1. monoclinic BaGe₂Rh₂ (P2₁/c): DFT-r2SCAN barium electric field gradient (V_zz) 7.69 ×10²¹ V/m², electric field gradient asymmetry η at the barium nucleus 0.97, abs(C_Q) for Ba 43.9 MHz, highest NQR transition frequency for Ba 25.2 MHz
2. tetragonal Ag₂Ge₂Nd (I4/mmm): DFT-r2SCAN shear modulus μ 47.8 GPa, Young's modulus E 122 GPa, Poisson ratio (ν) 0.28, ρ_calc 8.27 g/cm^3, bulk modulus 91.0 GPa, universal anisotropy index A^U 0.14
3. tetragonal YZr₈ (I4/mmm): DFT-r2SCAN electronic density of states at the Fermi level N(E_F) 1.58 per eV per atom
4. CuZn5Ga (C2/c): DFT-r2SCAN interband part of Im ε(ω) at a photon energy of 3 eV 13, interband part of Im ε(ω) at a photon energy of 5 eV 3.0
5. orthorhombic AlO₈RuSr₄ (Cmmm), (010) face, top layer 2 O, then 2 Sr: DFT-r2SCAN surface relaxation Δz of the outer O atoms (relative to the slab center, outward positive) -0.01 Å
6. Y6ZnTe3S2 (C2/m): r²SCAN+rVV10 shear modulus μ 42.9 GPa, Young's modulus E 107 GPa, Poisson ratio (ν) 0.25, ρ_calc 5.65 g/cm^3, bulk modulus 71.2 GPa, universal anisotropy index A^U 1.1
7. La3As2Sb (P-3m1): DFT-PBEsol (remark: without LO-TO splitting) highest Γ-point phonon frequency 176 1/cm
8. L12 Co₃Pt: DFT-PBEsol bulk modulus K 236 GPa
9. rhombohedral AlB₆O₁₈Sr₆Y (R3̄): DFT-r2SCAN V/N 12 Å³ per atom
10. Mg3WN4 (Pmn21): r²SCAN shifted to the HSE06 gap refractive index along the a axis at 589 nm 2.25, refractive index n_b at 589 nm 2.24, RI at 589 nm (along c) 2.28
11. Ge3As4 (P-43m): DFT-r2SCAN maximum thickness-shear electromechanical coupling coefficient k² 1.9 %, maximum clamped-film piezoelectric constant e_31,f 0.37 C m⁻², maximum thin-film energy harvesting figure of merit 0.85 GPa
12. tetragonal CCo₂CrGa (P4/mmm): DFT-r2SCAN abs(C_Q) for Co 47.4 MHz, highest NQR transition frequency for Co 9.87 MHz, gallium electric field gradient (V_zz) 2.79 ×10²¹ V/m², electric field gradient asymmetry η at the gallium nucleus 0.00, abs(C_Q) for Ga 11.5 MHz, highest NQR transition frequency for Ga 5.77 MHz
13. hexagonal Al₅PdY₃ (P6̄2m): DFT-r2SCAN interband part of Im ε(ω) at a photon energy of 0.5 eV 36, interband part of Im ε(ω) at a photon energy of 0.75 eV 26, interband part of Im ε(ω) at a photon energy of 1 eV 23, interband part of Im ε(ω) at a photon energy of 1.25 eV 23, interband part of Im ε(ω) at a photon energy of 1.5 eV 26, interband part of Im ε(ω) at a photon energy of 2 eV 22
14. orthorhombic PdSiU (Pnma): DFT-r2SCAN palladium electric field gradient (V_zz) 2.99 ×10²¹ V/m², electric field gradient asymmetry η at the palladium nucleus 0.43, abs(C_Q) for Pd 47.7 MHz, highest NQR transition frequency for Pd 13.8 MHz, silicon electric field gradient (V_zz) 1.17 ×10²¹ V/m², electric field gradient asymmetry η at the silicon nucleus 0.18
15. tetragonal Mg₂SnY (P4/mmm): DFT-r2SCAN ε′(633 nm) 6.4, imaginary part of the relative permittivity at 633 nm 17
16. MgO(100) covered by BaGeO₃(001): r²SCAN+rVV10 ideal work of separation 0.66 J/m², shortest distance across the interface 2.22 Å, interface dipole potential -1.74 eV